formula	symmetry	theory	volume of the unit cell (12 atoms) [Å³]
S3 Se1 Si2	Cm, monoclinic	PBE+D3(BJ)	297.1